DFT results

Crystal & Symmetry & Theory & Result \\
\hline
rhombohedral RhNi$_{3}$Rb$_{2}$F$_{12}$ & R-3m & r2SCAN+U & worst-axis resistivity scaling figure of merit ρ$_{0}$ × λ 82.7 ×10⁻¹⁶ Ω m²; current spin polarization 100 % \\
ScMg6Zn6 & Immm & r2SCAN & worst-axis resistivity scaling figure of merit ρ$_{0}$ × λ 24.2 ×10⁻¹⁶ Ω m² \\
orthorhombic InMg$_{2}$ & Immm & r2SCAN & worst-axis resistivity scaling figure of merit ρ$_{0}$ × λ 11.9 ×10⁻¹⁶ Ω m² \\
monoclinic Pd$_{2}$TaSe$_{3}$ & P2$_{1}$/m & r2SCAN+rVV10 & worst-axis resistivity scaling figure of merit ρ$_{0}$ × λ 132 ×10⁻¹⁶ Ω m² \\